According to GGA-PBEsol, cubic magnesium silicide has a unit cell volume (12 atoms) of 253.0 Å³. According to PBEsol+D3, As3 Ga2 In1 (P63mc) has a conventional cell volume (Z = 2) of 294.9 Å³. According to GGA-PBEsol, K2 Na1 Nb1 Se4 (I-42m) has a unit cell volume (16 atoms) of 461.9 Å³. At the GGA-PBEsol level, TiAl3N4 (Pm-3m) shows a cell volume V of 69.31 Å³ and a number of atoms in the cell of 8. At the LDA level, Hg3SeTe2 (Imm2) shows a unit-cell volume of 382.9 Å³ and a number of formula units Z of 2. At the PBEsol+U level, Cu2AlGaTe4 (I-4) shows a unit-cell volume of 432.0 Å³, a number of formula units Z of 2 and a volume per atom of 27.00 Å³. At the GGA-PBE level, GaAlSb2 (R3m) shows a unit cell volume (hexagonal axes) of 361.6 Å³, a number of formula units Z of 3 and a volume per atom of 30.14 Å³. At the MACE-MPA-0 (machine-learned potential) level, Nb3Mo (Fm-3m) shows a cell volume of 280.4 Å³ and a number of atoms in the cell of 16.